First-principles data

crystal; space group; functional; remark; result
tetragonal WSn₂O₆; No. 136; PET-OMat-S (machine-learned potential); -; "cell volume V 225.5 Å³; number of atoms in the cell 18"
clausthalite (PbSe); -; SevenNet-0 (machine-learned potential); -; cell volume V (Z = 4) 241.0 Å³
tetragonal Zr₂Al; No. 140; EAM (force field); doubtful: it relaxed to a cell whose proportions differ from the given one's by over 8%; cell volume (Z = 4) 256.3 Å³
monoclinic SnW₂O₈; No. 13; HSE06; -; unit cell volume (22 atoms) 271.0 Å³
trigonal GaGeSb; No. 164; r2SCAN; -; "unit cell volume 162.1 Å³; number of formula units Z 2"
monoclinic CaFeSiO₄·H₂O; No. 9; r2SCAN+U; -; cell volume (40 atoms) 436.0 Å³
rhombohedral LiNbTeO₆; No. 146; PET-OMat-S (machine-learned potential); -; "conventional cell volume (hexagonal axes) 320.1 Å³; number of atoms in the cell 27"
orthorhombic Mg₃TiO₂(BO₃)₂; No. 26; r2SCAN; -; "volume of the conventional unit cell 269.6 Å³; number of formula units Z 2; volume per atom 9.630 Å³"